Computed values

We ran DFT-LDA on hexagonal NiAl₂ in P6̄2m and found that its cell volume V is 114.9 Å³ and its number of atoms in the cell is 9.

We ran r²SCAN on orthorhombic CaYCu₁₀ in Pmmm and found that its cell volume V (Z = 1) is 175.6 Å³.

We ran PET-OMat-S (machine-learned potential) on cubic ScB₁₂ in Fm3̄m and found that its cell volume V (Z = 4) is 406.1 Å³.

When monoclinic ZrTaN₃ in Cm is calculated with r²SCAN, the cell volume V (30 atoms) is 347.1 Å³.

We ran r²SCAN on trigonal Be₃₅ReO₃₆ in P3m1 and found that its cell volume V (72 atoms) is 510.5 Å³ and its volume per atom is 7.090 Å³.

When trigonal AuBiS₂ in P3m1 is calculated with revPBE+D3(BJ), the cell volume V is 101.1 Å³, the number of formula units Z is 1 and the volume per atom is 25.26 Å³.

When Si5Ge2Sn3 in R3m is calculated with PET-OMat-S (machine-learned potential), the cell volume V (hexagonal axes, 30 atoms) is 758.5 Å³ and the volume per atom is 25.28 Å³.

When rhombohedral ordered In₀.₅Al₀.₅P₀.₅Sb₀.₅ in R3m is calculated with PET-OMat-S (machine-learned potential), the cell volume V (hexagonal axes) is 272.7 Å³, the number of atoms in the cell is 12 and the volume per atom is 22.72 Å³.